Formula & Symmetry & Case & Functional & Remark & Calculated VBM–CBM gap [eV] \\
\hline
lanthanum iron nitride (LaFeN$_{3}$) & P2$_{1}$/m, no. 11 & - & r²SCAN & - & 0.0 \\
MgPdAu2 & P4/mmm & - & r²SCAN & - & 0.0 \\
Ag2ZnSnTe4 & I-4 & +2.25% biaxial strain in the (001) plane & HSE06 & - & 0.8 \\
intermetallic Nb$_{8}$Ir & I4/mmm, no. 139 & (1 0 0) face, 4.8 Å film & HSE06 & - & 0.0 \\
lithium neodymium antimonide (Li$_{3}$Nd$_{3}$Sb$_{4}$) & I$\bar{4}$3d, no. 220 & - & HSE06 & 4f levels left out & 0.5 \\
magnesium mercury oxide (MgHg$_{3}$O$_{4}$) & P$\bar{4}$3m, no. 215 & - & SCAN & - & 0.0 \\
BaZnHBO$_{3}$ & P$\bar{6}$, no. 174 & - & HSE06 & - & 5.1 \\
intermetallic Sc$_{2}$RuAl & Fm$\bar{3}$m, no. 225 & - & HSE06 & - & 0.0 \\